DFT results

crystal & symmetry & method & volume per atom [Å^3/atom] \\
\hline
tungsten manganese boride WMn3B4 & Cmc21, No. 36 & DFT-r2SCAN & 9 \\
cobalt palladium hafnium germanide CoPd5HfGe4 & Amm2, No. 38 & DFT-HSE06 & 15 \\
Y2RhAu intermetallic & Amm2, No. 38 & DFT-r2SCAN & 22 \\
zinc ruthenium telluride Zn3Ru8Te19 & Pmn21, No. 31 & DFT-r2SCAN & 24 \\